## α-bismuth orthotantalate
DFT (r2SCAN) results
ΔHf: -2.43 eV per atom

## YSi2(11-20) [P6/mmm]/K2O(111) [Fm-3m] interface
r2SCAN+rVV10 results
d_min (film–substrate): 3.45 angstrom
interface dipole Δ: 1.72 eV

## CdCl2-type cobalt dichloride [R-3m, #166]
hybrid DFT (HSE06) results
length of lattice vector a: 3.583 angstrom
c-axis lattice parameter: 19.804 angstrom
measured: a = 3.544 Å (CdCl2 type)

## Zn0.867Pb0.133S [F-43m, #216], substitutionally disordered alloy
DFT (r2SCAN) results
average nearest-neighbor distance d(Zn–S): 2.35 angstrom
average nearest-neighbor distance d(Pb–S): 2.79 angstrom

## tetragonal intermetallic Ba4MgAl [P4/mmm, #123]
SevenNet-0 (machine-learned potential) results
ΔHf: -0.09 eV per atom

## rhombohedral ordered Cd0.6Hg0.4S0.2Te0.8 [R3m, #160], (11-20) facet, d_slab = 9.0 Å
DFT (r2SCAN) results
γ_surf: 0.19 J m-2

## monoclinic tin iridium sulfide SnIrS4 [C2/m, #12], Sn-119 Moessbauer spectrometry
r2SCAN+rVV10 results
Sn isomer shift relative to CaSnO3 or SnO2: 1.57 mm/s
Mössbauer quadrupole splitting of tin: 0.61 mm/s
electric field gradient Vzz at Sn: -6.73 ×10²¹ V/m²
electric field gradient asymmetry η at the tin nucleus: 0.78

## orthorhombic intermetallic Ba2Zn [Cmc21, #36]
DFT (r2SCAN) results
average Bader charge of Ba: 0.78 e
average Bader charge of Zn: -1.56 e

## Ca3AgAu3 [Imm2]
DFT (r2SCAN) results
remark: metallic, and in good metals electrons carry most of the heat
Pugh's ratio B/G: 2.82
vl: 3.17 km/s
transverse sound velocity: 1.55 km/s
average acoustic velocity: 1.75 km/s
Debye temperature TD: 179 K
minimum lattice thermal conductivity: 0.41 W/(m·K)

## MgCdZn2S4 [R3m], -3.6% uniaxial strain along [11-20], other dimensions held
DFT (r2SCAN) results
frequency of the lowest Γ-point optical mode (negative values denote imaginary frequencies): 37.65 cm⁻¹
average high-frequency dielectric constant: 5.022
n∞ (orientational average): 2.241

## monoclinic sodium thallium indium chloride NaTlInCl3 [P21/m, #11]
r2SCAN+rVV10 results
c-axis electron effective mass: 0.10 mₑ
b-axis electron effective mass: 1.8 mₑ
me* (⊥ bc): 15 mₑ

## monoclinic rubidium sodium rhenium oxide Rb2Na3ReO6 [C2/m, #12], sodium self-interstitial (Na(i))
r2SCAN with HSE06 band edges results
remark: further charges may be stable
number of unpaired spins in charge state +1: 0.00
number of unpaired spins in charge state 0: 1

## monoclinic FeLaMnO6Sr [Cm, #8]
r2SCAN+U results
Curie temperature (Tc): 159 K
magnetic transition temperature (MFA): 313 K
asymptotic Curie temperature: 244 K
magnon energy bandwidth: 114 meV

## triclinic ordered SnSe0.25S1.25Te0.5 [P1, #1]
r2SCAN+D3(BJ) results
V/N: 26.0 A^3/atom

## monoclinic nickel ruthenium selenide NiRuSe4 [P21/c, #14]
DFT (r2SCAN) results
formation energy relative to the convex hull: 8 meV/atom
cohesive energy: 3.93 eV per atom
density: 7.30 g/cc

## Ba7AgSb2O2 [I4/mmm], 121Sb Mössbauer spectrum
r2SCAN+rVV10 results
Sb Mössbauer shift δ (w.r.t. InSb): 1.21 mm/s
signed quadrupole coupling constant (QCC) of Sb: 2.48 mm/s
electric field gradient Vzz at Sb: -5.65 ×10²¹ V/m²
electric field gradient asymmetry η at the antimony nucleus: 0.07